When C2H6O6Sr in #19 is calculated with r²SCAN+rVV10, the density of states effective mass for electrons is 7.4 mₑ, the Nc at 300 K is 5e+20 cm⁻³, the energy offset of the second conduction band from the first is 0.00 eV, the effective mass of a hole (m*h) is 22 mₑ, the m*_DOS,h is 16 mₑ and the effective density of states in the valence band at 300 K is 1.5e+21 cm⁻³.
When KLi2AgI4 in #121 is calculated with r²SCAN+rVV10, the density of states effective mass for electrons is 0.32 mₑ, the Nc at 300 K is 4.6e+18 cm⁻³, the energy offset of the second conduction band from the first is 0.89 eV, the effective mass of a hole (m*h) is 3.6 mₑ, the m*_DOS,h is 2.9 mₑ and the effective density of states in the valence band at 300 K is 1.2e+20 cm⁻³.
We ran r²SCAN+rVV10 on C12H6Cl4 in #15 and found that its density of states effective mass for electrons is 4.0 mₑ, its Nc at 300 K is 2e+20 cm⁻³, its energy offset of the second conduction band from the first is 0.26 eV, its effective mass of a hole (m*h) is 3.4 mₑ, its m*_DOS,h is 6.0 mₑ and its effective density of states in the valence band at 300 K is 3.7e+20 cm⁻³.
We ran r²SCAN+rVV10 on Fr2KLuCl6 in #225 and found that its density of states effective mass for electrons is 0.38 mₑ, its Nc at 300 K is 5.8e+18 cm⁻³, its energy offset of the second conduction band from the first is 0.24 eV, its effective mass of a hole (m*h) is 3.3 mₑ, its m*_DOS,h is 11 mₑ and its effective density of states in the valence band at 300 K is 9.6e+20 cm⁻³.
We ran r²SCAN+U+rVV10 on CoTcO4Br in #2 and found that its density of states effective mass for electrons is 14 mₑ, its Nc at 300 K is 1.3e+21 cm⁻³, its splitting between the lowest CB and the next like-spin CB is 0.00 eV, its effective mass of a hole (m*h) is 6.9 mₑ, its m*_DOS,h is 8.3 mₑ and its effective density of states in the valence band at 300 K is 6e+20 cm⁻³.
We ran r²SCAN on Sr3CaTi4O12 in #5 and found that its density of states effective mass for electrons is 1.6 mₑ, its Nc at 300 K is 5e+19 cm⁻³, its energy offset of the second conduction band from the first is 0.02 eV, its effective mass of a hole (m*h) is 2.0 mₑ, its m*_DOS,h is 6.2 mₑ and its effective density of states in the valence band at 300 K is 3.9e+20 cm⁻³.
When RbNaPuS3 in #11 is calculated with r²SCAN+rVV10, the density of states effective mass for electrons is 11 mₑ, the Nc at 300 K is 9.1e+20 cm⁻³, the splitting between the lowest CB and the next like-spin CB is 0.00 eV, the exchange splitting between the conduction band minima of the two spin channels is 1.29 eV, the effective mass of a hole (m*h) is 1.0 mₑ and the m*_DOS,h is 1.4 mₑ.
We ran r²SCAN on LiPrTiO4 in #129 and found that its density of states effective mass for electrons is 2.4 mₑ, its Nc at 300 K is 9.6e+19 cm⁻³, its energy offset of the second conduction band from the first is 0.00 eV, its effective mass of a hole (m*h) is 2.6 mₑ, its m*_DOS,h is 6.0 mₑ and its effective density of states in the valence band at 300 K is 3.7e+20 cm⁻³.
When CaMoON2 in #1 is calculated with r²SCAN, the density of states effective mass for electrons is 1.6 mₑ, the Nc at 300 K is 5.1e+19 cm⁻³, the energy offset of the second conduction band from the first is 0.48 eV, the effective mass of a hole (m*h) is 1.8 mₑ, the m*_DOS,h is 3.4 mₑ and the effective density of states in the valence band at 300 K is 1.6e+20 cm⁻³.
When NaYMnWO6 in #4 is calculated with r²SCAN+U, the density of states effective mass for electrons is 9.2 mₑ, the Nc at 300 K is 7e+20 cm⁻³, the splitting between the lowest CB and the next like-spin CB is 0.00 eV, the effective mass of a hole (m*h) is 13 mₑ, the m*_DOS,h is 11 mₑ and the effective density of states in the valence band at 300 K is 9.3e+20 cm⁻³.
When CaCuO2 in #11 is calculated with r²SCAN, the density of states effective mass for electrons is 5.4 mₑ, the Nc at 300 K is 3.1e+20 cm⁻³, the splitting between the lowest CB and the next like-spin CB is 0.04 eV, the effective mass of a hole (m*h) is 1.8 mₑ, the m*_DOS,h is 6.5 mₑ and the effective density of states in the valence band at 300 K is 4.1e+20 cm⁻³.
We ran r²SCAN+U+rVV10 on RbKFeBr4 in #2 and found that its density of states effective mass for electrons is 26 mₑ, its Nc at 300 K is 3.4e+21 cm⁻³, its splitting between the lowest CB and the next like-spin CB is 0.00 eV, its effective mass of a hole (m*h) is 47 mₑ, its m*_DOS,h is 17 mₑ and its effective density of states in the valence band at 300 K is 1.7e+21 cm⁻³.
When BaY2O4 in #62 is calculated with r²SCAN, the density of states effective mass for electrons is 0.74 mₑ, the Nc at 300 K is 1.6e+19 cm⁻³, the energy offset of the second conduction band from the first is 0.39 eV, the effective mass of a hole (m*h) is 3.2 mₑ, the m*_DOS,h is 3.6 mₑ and the effective density of states in the valence band at 300 K is 1.7e+20 cm⁻³.
When BaPb4S5 in #71 is calculated with r²SCAN+rVV10, the density of states effective mass for electrons is 0.86 mₑ, the Nc at 300 K is 2e+19 cm⁻³, the energy offset of the second conduction band from the first is 0.13 eV, the effective mass of a hole (m*h) is 0.32 mₑ, the m*_DOS,h is 0.67 mₑ and the effective density of states in the valence band at 300 K is 1.4e+19 cm⁻³.
When K2NaNbSe4 in #121 is calculated with r²SCAN+rVV10, the density of states effective mass for electrons is 0.97 mₑ, the Nc at 300 K is 2.4e+19 cm⁻³, the energy offset of the second conduction band from the first is 0.05 eV, the effective mass of a hole (m*h) is 0.97 mₑ, the m*_DOS,h is 1.8 mₑ and the effective density of states in the valence band at 300 K is 6.2e+19 cm⁻³.
When Zn2SnSiAs4 in I-4 is calculated with r²SCAN, the density of states effective mass for electrons is 0.074 mₑ, the Nc at 300 K is 5.1e+17 cm⁻³, the energy offset of the second conduction band from the first is 0.57 eV, the effective mass of a hole (m*h) is 0.40 mₑ, the m*_DOS,h is 1.0 mₑ and the effective density of states in the valence band at 300 K is 2.7e+19 cm⁻³.